Ag4TiTe4 (I-42m) by PBEsol → mean atomic volume 28.0 A^3/atom
Au2Ag2Ga (C2/c) by PET-OMat-S (machine-learned potential) → formation energy -0.10 eV/atom
La-Ni-Cu compound La3Ni3Cu (#63) by r2SCAN → unscreened Drude plasma energy 2.73 eV, lowest principal unscreened plasma frequency 2.45 eV, lowest bulk plasmon energy 11.56 eV, LSPR quality factor −ε′/ε″ (λ = 633 nm) 0.05, α_s (opaque sample) 39 %, visible transmittance T_vis at a film thickness of 10 nm 20 %
La-Fe-Ga compound LaFeGa (#12) by r2SCAN → bulk modulus K 56 GPa
amorphous Al0.6La0.33Mg0.07O1.05N0.28 by r²SCAN+rVV10 (remark: a learned potential made the glass; this method failed its lab check; its conductivities tend to be low) → Allen–Feldman (AF) thermal conductivity at T = 300 K 0.881 W/(m K), thermal diffusivity D at T = 300 K 0.400 mm²/s
LaSb3Te6 (#11) by HSE06 → theoretical bandgap energy 0.83 eV
Nb-Mo-Rh compound NbMoRh6 (#123) by r2SCAN → product of resistivity and electron mean free path along the least favourable axis 11.0 ×10⁻¹⁶ Ω m²
Li-Nb-Rh-Bi compound LiNb3Rh4Bi4 (#121) by HSE06 → theoretical bandgap energy 0.96 eV
C13H21Cl2Ir (P-1) by r²SCAN+rVV10 → mean atomic volume 9.0 A^3/atom
cobalt diphosphide (CoP2) (#14), phosphorus monovacancy (V_{P}), site 4e, (x, y, z) = (0.34, 0.63, 0.13), μ limit with the lowest defect E_form by r²SCAN with HSE06 band edges → energy of defect formation with the Fermi level at the gap centre 2.48 eV
MgNiPdGa (F-43m) by r2SCAN → volume-normalized absorption cross section of a small nanosphere in water (400–700 nm) 26 μm²/μm³, volume-normalized absorption cross section of a small nanosphere in water (700–1350 nm) 6.7 μm²/μm³
Pd-Cu-Bi compound Pd9Cu2Bi (#123) by r2SCAN → Pd–Cu nearest-neighbor distance 2.67 angstrom, nearest-neighbour Pd–Pd distance 2.69 angstrom, Pd–Bi nearest-neighbor distance 2.83 angstrom
barium manganese niobium oxide Ba2MnNbO6 (#15) by r²SCAN+U → vibrational Helmholtz energy A_vib at 50 K 56 meV per atom, vibrational Helmholtz energy A_vib at 100 K 55 meV per atom, vibrational Helmholtz energy A_vib at 200 K 44 meV per atom, vibrational Helmholtz energy A_vib at 298 K 25 meV per atom, vibrational Helmholtz energy A_vib at 600 K -72 meV per atom, vibrational Helmholtz energy A_vib at 1000 K -257 meV per atom
yttrium tin fluoride Y2SnF8 (#12) by r2SCAN → shear modulus of elasticity 37.1 GPa, modulus of elasticity in tension 96.0 GPa, negative ratio of transverse to axial strain 0.29, volumetric mass density 5.20 g/cm3, bulk modulus 64.8 GPa, A_U 2.1
Cd2SiTe4 (#121) by r²SCAN+rVV10 → mean atomic volume 33.9 A^3/atom
tantalum niobium selenide TaNb3Se8 (#6) by r²SCAN+rVV10 → zz component of the Ta electric-field-gradient tensor in its principal axis system -18.8 ×10²¹ V/m², η_Q(Ta) 0.11, Ta quadrupolar coupling constant C_Q (absolute value) 1442 MHz, highest-frequency Ta NQR line 309 MHz
Sc-Pd-In compound Sc5PdIn4 (#123), constrained to the Sc5PdGe4 lattice by r²SCAN+SOC → average DOS within approximately ±0.2 eV of the Fermi level 0.642 states/eV per atom
potassium scandium tin bromide KScSn2Br8 (#10) by HSE06 → theoretical direct band gap 3.02 eV, bandgap calculated with spin–orbit coupling (SOC) 2.92 eV, theoretical direct band gap with SOC 2.96 eV
Y2C (P63/mmc) by r2SCAN → zz component of the Y electric-field-gradient tensor in its principal axis system 2.27 ×10²¹ V/m², η_Q(Y) 0.00, zz component of the C electric-field-gradient tensor in its principal axis system 0.52 ×10²¹ V/m², η_Q(C) 0.00
tantalum molybdenum carbide TaMo3C4 (#221) by r2SCAN → average DOS within approximately ±0.4 eV of the Fermi level 0.536 states/eV per atom
monoclinic Al13Co4 (#12) by r2SCAN → shear modulus of elasticity 74 GPa, modulus of elasticity in tension 186 GPa
RhBa4SbO8 (#65), oxygen monovacancy (V_{O}), 4j site at (0, 0.35, 0.5), most favorable growth conditions for the defect by r²SCAN with HSE06 band edges → energy of formation for net charge 0 with the electron chemical potential at the VBM 1.69 eV
Pd-In-Sn compound Pd9InSn2 (#123) by r2SCAN → bulk modulus K 164 GPa
francium titanium telluride FrTiTe2 (#15) by r²SCAN+rVV10 → electron density-of-states effective mass 4.2 m_e, CB effective density of states at 300 K 2.1e+20 cm⁻³, CB1–CB2 separation within the CBM spin channel 0.41 eV, energy offset to the CBM of the other spin channel 0.26 eV, m_h* 7.4 m_e, hole DOS mass m_dh 7.3 m_e